## Hf6ZnAs2 (P-62m)
r²SCAN results
mean Hf Bader volume: 17.5 Å^3
mean Zn Bader volume: 19.0 Å^3
mean As Bader volume: 24.4 Å^3

## HfZr₂Pd₂ (P4/mbm)
r²SCAN results
mean Hf Bader volume: 20.5 Å^3
mean Zr Bader volume: 15.2 Å^3
mean Pd Bader volume: 23.6 Å^3

## Cu₂CdSnSe₂S₂ (C2)
r²SCAN results
mean Cu Bader volume: 14.9 Å^3
mean Cd Bader volume: 20.8 Å^3
mean Sn Bader volume: 20.6 Å^3
mean Se Bader volume: 29.7 Å^3
mean S Bader volume: 25.9 Å^3

## Sr2AgAu3Ge4 (P-4m2)
r²SCAN results
mean Sr Bader volume: 18.9 Å^3
mean Ag Bader volume: 20.7 Å^3
mean Au Bader volume: 25.8 Å^3
mean Ge Bader volume: 19.8 Å^3

## La₂Mg₆Zn₃ (P6̄2m)
r²SCAN results
mean La Bader volume: 27.1 Å^3
mean Zn Bader volume: 41.3 Å^3

## CaAu6Zn3 (P1)
r²SCAN results
mean Ca Bader volume: 14.3 Å^3
mean Au Bader volume: 21.8 Å^3
mean Zn Bader volume: 13.5 Å^3

## V₃O₂F₆ (P1̄)
r2SCAN+U results
mean V Bader volume: 7.5 Å^3
mean O Bader volume: 12.7 Å^3
mean F Bader volume: 13.3 Å^3

## MgZr₆In (Pm3̄)
r²SCAN results
mean Mg Bader volume: 6.8 Å^3
mean Zr Bader volume: 24.1 Å^3
mean In Bader volume: 29.6 Å^3